Calculations on Ta3W2Pd (space group P4/mmm) with r2SCAN meta-GGA yield a width of hyperbolic range of 0.00 eV and a mean interband ε2 from 800 to 2500 nm of 42.
With r2SCAN meta-GGA, we obtain for Ti2Co2PdAl5 (space group P4/mbm, no. 127) a width of hyperbolic range of 0.00 eV and a mean interband ε2 from 800 to 2500 nm of 42.
With r2SCAN meta-GGA, we obtain for TaNb2 (space group I4/mmm) a width of hyperbolic range of 0.00 eV and a mean interband ε2 from 800 to 2500 nm of 12.
Calculations on Ag2Sb3Te3Se2 (space group I4/mmm) with r²SCAN+rVV10 yield a width of hyperbolic range of 1.39 eV and a mean interband ε2 from 800 to 2500 nm of 25.
With r2SCAN meta-GGA, we obtain for Ba3Mg2In9 (space group Immm) a width of hyperbolic range of 0.00 eV and a mean interband ε2 from 800 to 2500 nm of 34.
With r2SCAN meta-GGA, we obtain for Y2Ag2Al3 (space group C2/m, no. 12) a width of hyperbolic range of 0.00 eV and a mean interband ε2 from 800 to 2500 nm of 40.
Calculations on CaLaPd8B2 (space group P6/mmm, no. 191) with r2SCAN meta-GGA yield a width of hyperbolic range of 0.00 eV and a mean interband ε2 from 800 to 2500 nm of 36.
Calculations on ErAuIn (space group P-62m, no. 189) with r2SCAN meta-GGA yield a width of hyperbolic range of 0.31 eV and a mean interband ε2 from 800 to 2500 nm of 26.
With r2SCAN meta-GGA, we obtain for SrZn2Ga (space group Amm2, no. 38) a width of hyperbolic range of 0.00 eV and a mean interband ε2 from 800 to 2500 nm of 32.
Calculations on LaMgNi2 (space group P63/mmc, no. 194) with r2SCAN meta-GGA yield a width of hyperbolic range of 0.00 eV and a mean interband ε2 from 800 to 2500 nm of 34.
Calculations on La6Rh2Sn (space group C2/m, no. 12) with r2SCAN meta-GGA yield a width of hyperbolic range of 0.00 eV and a mean interband ε2 from 800 to 2500 nm of 40.
Calculations on MgNiAl (space group Imma, no. 74) with r2SCAN meta-GGA yield a width of hyperbolic range of 0.00 eV and a mean interband ε2 from 800 to 2500 nm of 35.
With r2SCAN meta-GGA, we obtain for MgNi3Ga2 (space group P6/mmm, no. 191) a width of hyperbolic range of 0.00 eV and a mean interband ε2 from 800 to 2500 nm of 37.
Calculations on Ta5Mo4Pt (space group P4/mmm, no. 123) with r2SCAN meta-GGA yield a width of hyperbolic range of 0.00 eV and a mean interband ε2 from 800 to 2500 nm of 58.
With r2SCAN meta-GGA, we obtain for Y2Pt12Si7 (space group P-3, no. 147) a width of hyperbolic range of 0.00 eV and a mean interband ε2 from 800 to 2500 nm of 43.
Calculations on Mg2PdCuGa4 (space group Amm2) with r2SCAN meta-GGA yield a width of hyperbolic range of 0.00 eV and a mean interband ε2 from 800 to 2500 nm of 48.